Calculated properties

At the SevenNet-l3i5+D3(BJ) (machine-learned potential) level, ordered Hf$_{0.5}$Zr$_{0.5}$O$_2$ (P2$_1$/m, No. 11) shows a unit cell volume of 135.2 Å³, a number of atoms in the cell of 12 and a volume per atom of 11.27 Å³.
At the r²SCAN+U+rVV10 level, Ca$_4$Ni$_3$O$_{12}$ (P$\bar{1}$, No. 2) shows a unit cell volume (19 atoms) of 225.2 Å³ and a volume per atom of 11.85 Å³.
According to PET-OMAD-S (machine-learned potential), Zr4Si3Ge (P2/m) has a unit cell volume (8 atoms) of 143.1 Å³.
At the DFT (r2SCAN) level, TiNb (Fd-3m) shows a unit cell volume of 280.8 Å³ and a number of atoms in the cell of 16.
At the r²SCAN+U level, CuF (P3$_1$21, No. 152) shows a unit cell volume of 72.90 Å³ and a number of atoms in the cell of 6.
According to DFT (r2SCAN), Zn$_2$CaSrSi$_2$ (P$\bar{3}$m1, No. 164) has a unit cell volume of 134.3 Å³ and a number of formula units Z of 1.
According to DFT-PBEsol, ordered In$_{0.2}$Ga$_{0.4}$Al$_{0.4}$As (I$\bar{4}$m2, No. 119) has a unit cell volume of 476.6 Å³, a number of atoms in the cell of 20 and a volume per atom of 23.83 Å³.
According to DFT (r2SCAN), Pt$_{12}$Si$_3$Ge (Cm, No. 8) has a unit cell volume of 481.6 Å³, a number of formula units Z of 2 and a volume per atom of 15.05 Å³.
According to PET-OMat-S (machine-learned potential), AlCu$_4$Co$_2$ (R3m, No. 160) has a unit cell volume (hexagonal axes, 21 atoms) of 250.5 Å³ and a volume per atom of 11.93 Å³.
According to DFT (r2SCAN), TiRu4Zn2Ge (P4/mmm) has a unit cell volume (8 atoms) of 108.7 Å³.
According to DFT (LDA), β-InSe has a unit cell volume (8 atoms) of 223.5 Å³ and a volume per atom of 27.93 Å³.
At the PET-OMat-S (machine-learned potential) level, Co$_3$Ru$_7$ (P$\bar{6}$m2, No. 187) shows a unit cell volume (10 atoms) of 129.5 Å³ and a volume per atom of 12.95 Å³.